Calculated properties

formula; space group; functional; result
orthorhombic Al6ZnRu5; Immm; r2SCAN meta-GGA; "bare Drude plasma energy 3.94 eV; minimum Drude plasma frequency over polarization directions 3.33 eV; lowest plasmon energy ħω_pl 22.47 eV; solar absorptance αs (opaque) 47 %; visible transmittance T_vis at a film thickness of 10 nm 28 %; spectral width of the hyperbolic regime 0.00 eV"
IrPt2Au; R-3m; r2SCAN meta-GGA; "bare Drude plasma energy 6.07 eV; minimum Drude plasma frequency over polarization directions 4.99 eV; LSPR quality factor −ε′/ε″ (λ = 633 nm) 0.79; solar absorptance αs (opaque) 23 %; visible transmittance T_vis at a film thickness of 10 nm 17 %; spectral width of the hyperbolic regime 0.00 eV"